Simulation summary

MnCu5Al (space group P4/mmm) | GGA-PBEsol (remark: not the ground state) | density of states within about 0.4 eV of the Fermi energy 0.512 states/eV per atom | VRH shear modulus G 32.92 GPa | isotropic Young's modulus in the Voigt–Reuss–Hill (VRH) scheme 90.74 GPa | highest Gamma-point phonon wavenumber of the calculated cell 328.7 cm^-1 | maximum site-projected spin moment 3.589 Bohr magnetons | νH 0.378
ZrCuGeP (space group P4/nmm) | MS0 | density of states within about 0.4 eV of the Fermi energy 0.164 states/eV per atom
L12-ordered Pt3Cu | vdW-DF-cx (remark: doubtful) | density of states within about 0.4 eV of the Fermi energy 0.850 states/eV per atom
NiCu4 (space group P42/m) | SCAN | density of states within about 0.4 eV of the Fermi energy 0.480 states/eV per atom
WVO4 (space group I41md), uniaxially strained by +1.5% along [100] | WC | density of states within about 0.4 eV of the Fermi energy 0.411 states/eV per atom
LaYRh2In4 (space group C2/m), superlattice with a 2 + 2 repeat | vdW-DF-cx | density of states within about 0.4 eV of the Fermi energy 0.511 states/eV per atom
Hf2S (space group P63/mmc), Y substituting for Hf, 1 in 16 | HSE06 hybrid DFT | density of states within about 0.4 eV of the Fermi energy 0.267 states/eV per atom
CoIrPd6Zn8 (space group I4/mmm) | r2SCAN meta-GGA | density of states within about 0.4 eV of the Fermi energy 0.343 states/eV per atom
Sr2Ni4Ga3Sn (space group C222), substitutional Cu on the Ni site (CuNi) (site 2 of 3), sublattice concentration 1/12 | r2SCAN meta-GGA | density of states within about 0.4 eV of the Fermi energy 0.555 states/eV per atom
HfZrW2Se2Te6 (space group Pm) | r²SCAN+rVV10 | density of states within about 0.4 eV of the Fermi energy 0.578 states/eV per atom
Fe2NiPdTe8 (space group C2/m) | r2SCAN meta-GGA | density of states within about 0.4 eV of the Fermi energy 0.505 states/eV per atom | spin polarisation near the Fermi level -22.31 % | maximum site-projected spin moment 1.411 Bohr magnetons
NiIrCo2 (space group F222) | DFT-LDA | density of states within about 0.4 eV of the Fermi energy 1.661 states/eV per atom | spin polarisation near the Fermi level -15.98 % | maximum site-projected spin moment 1.386 Bohr magnetons
V3TeSe (space group Cmcm) | rev-vdW-DF2 (remark: doubtful: it relaxed to a cell whose proportions differ from the given one's by over 8%) | density of states within about 0.4 eV of the Fermi energy 0.775 states/eV per atom | ΔH_mix relative to V3Te2 (I4/mmm) and V3Se2 (I4/mmm) 0.947 meV/atom
Pt4Mg3In5 (space group P-43m) | r2SCAN meta-GGA (remark: doubtful) | density of states within about 0.4 eV of the Fermi energy 0.415 states/eV per atom | ΔH_mix relative to PtIn2 (Fm-3m) and PtMg2 (Fm-3m) -35.52 meV/atom
TiAu4Zn3 (space group P4/mmm), substitutional Ni on the Au site (NiAu), sublattice concentration 1/16 | HSE06 hybrid DFT | density of states within about 0.4 eV of the Fermi energy 0.375 states/eV per atom
Mo6IrPt (space group Pm-3) | r²SCAN-L | density of states within about 0.4 eV of the Fermi energy 1.132 states/eV per atom | ΔH_mix relative to Mo3Ir (Pm-3n) and Mo3Pt (Pm-3n) 8.611 meV/atom
CrB-type nickel monoboride, substitutional Br on the B site (BrB), sublattice concentration 1/12 | HISS | density of states within about 0.4 eV of the Fermi energy 0.213 states/eV per atom
ZrRu6P4 (space group P-6m2), neutral Ru vacancy (VRu) (4-fold site), supercell size: 33 atoms | HSE12 | density of states within about 0.4 eV of the Fermi energy 0.268 states/eV per atom
SnGe3C8 (space group P3m1) | HSE06 hybrid DFT | density of states within about 0.4 eV of the Fermi energy 0.034 states/eV per atom
UV2 (space group Fd-3m), substitutional Lu on the U site (Lu_U), sublattice concentration 1/8 | GGA-PBEsol | density of states within about 0.4 eV of the Fermi energy 1.777 states/eV per atom
Ta6CrAlC4 (space group P-6m2), neutral Al-on-Ta antisite (AlTa) (site 1 of 3), supercell size: 48 atoms | HSE06 hybrid DFT | density of states within about 0.4 eV of the Fermi energy 0.223 states/eV per atom
KNaNbCl2Br4 (space group C2/m), superlattice with a 2 + 2 repeat | MVS | density of states within about 0.4 eV of the Fermi energy 0.812 states/eV per atom
ZrTaGaC (space group P3m1) | r2SCAN meta-GGA | density of states within about 0.4 eV of the Fermi energy 0.311 states/eV per atom
full-Heusler MnCo2Sn | AM05 | density of states within about 0.4 eV of the Fermi energy 0.514 states/eV per atom | spin polarisation near the Fermi level 33.76 % | maximum site-projected spin moment 3.153 Bohr magnetons [experiment: ordered moment = 3.6 μB (L2_1, for Mn)]
Sn4SeS3Te4 (space group Cm) | HSE06+D3(BJ) | density of states within about 0.4 eV of the Fermi energy 0.099 states/eV per atom
TiTa4Mo5 (space group P4/mmm) | GGA-PBEsol | density of states within about 0.4 eV of the Fermi energy 0.920 states/eV per atom
MoPt7 (space group I4/mmm), neutral Mo vacancy, 40-atom cell | r2SCAN meta-GGA | density of states within about 0.4 eV of the Fermi energy 1.052 states/eV per atom
PtNi2Si3 (space group R3m), neutral Si-on-Pt antisite (SiPt), supercell size: 24 atoms | rev-vdW-DF2 | density of states within about 0.4 eV of the Fermi energy 0.377 states/eV per atom
LaAg2Sn (space group P63/mmc), substitutional Pb on the Sn site (PbSn), sublattice concentration 1/8 | TASK | density of states within about 0.4 eV of the Fermi energy 0.526 states/eV per atom
TcPdO4 (space group P21/c), +1.5% equibiaxial strain in (001) | r2SCAN meta-GGA | density of states within about 0.4 eV of the Fermi energy 0.512 states/eV per atom | strain energy per atom 3.453 meV/atom | average in-plane stress (σxx + σyy)/2 (tensile > 0) 3.613 GPa
ScPd6Sn2 (space group P-62m), neutral interstitial O (O_i), supercell size: 27 atoms | HSE06 hybrid DFT | density of states within about 0.4 eV of the Fermi energy 0.259 states/eV per atom
VMo2TaS8 (space group Imm2) | r²SCAN+rVV10 | density of states within about 0.4 eV of the Fermi energy 0.155 states/eV per atom | spin polarisation near the Fermi level -45.47 % | maximum site-projected spin moment 1.228 Bohr magnetons